DFT results

r²SCAN run on CsTlBe2F8 (C2/m) finished: EFG tensor eigenvalue V_zz for Be = -0.43 ×10²¹ V/m², beryllium electric field gradient (EFG) asymmetry parameter = 0.13, unsigned quadrupole coupling constant (QCC) of Be = 0.545 MHz, Be NQR frequency ν_NQR (highest line) = 0.273 MHz
r2SCAN+rVV10 with HSE06 band edges run on chalcopyrite AgGaSe2, Se_i, optimal growth conditions for forming the defect finished: formation energy (charge +2, Fermi level at VBM) = 1.56 eV, formation energy (charge +1, Fermi level at VBM) = 1.25 eV, formation energy (charge 0, Fermi level at VBM) = 1.57 eV, formation energy (charge -1, Fermi level at VBM) = 3.65 eV, formation energy (charge -2, Fermi level at VBM) = 5.30 eV